Compound  Symmetry  Functional  Result
V2O2N  #15  r2SCAN  volume of the unit cell (20 atoms) 196.2 Å³
Sn2RuTe2  #4  r2SCAN+rVV10  volume of the unit cell (Z = 2) 262.7 Å³
Cu8MgBe15Ga8Te32  #81  HSEsol  volume of the unit cell 1572 Å³; number of atoms in the cell 64
GdCoSi3  #107  PBE  volume of the unit cell (10 atoms) 158.7 Å³
HeAlF3  #189  r2SCAN+rVV10  volume of the unit cell 152.7 Å³; number of atoms in the cell 15; volume per atom 10.18 Å³
α-lithia  -  PBE+D3(BJ)  volume of the unit cell (Z = 4) 96.17 Å³; volume per atom 8.014 Å³
MnFe3  Cmmm  MEAM (force field)  volume of the unit cell 94.82 Å³; number of formula units Z 2; volume per atom 11.85 Å³
Ta2CN  #187  PBEsol  volume of the unit cell 87.57 Å³; number of formula units Z 2
Ra2TiReO6  #99  r2SCAN+U  volume of the unit cell (Z = 1) 135.2 Å³; volume per atom 13.52 Å³
Zr2NiPd3Al2  P3m1  r2SCAN  volume of the unit cell 131.7 Å³; number of atoms in the cell 8
Sr3CdFe2O6  #12  vdW-DF-cx  volume of the unit cell (24 atoms) 333.5 Å³; volume per atom 13.90 Å³
ordered Ge1.5Si1.5N4  #6  PBEsol  volume of the unit cell 162.8 Å³; number of atoms in the cell 14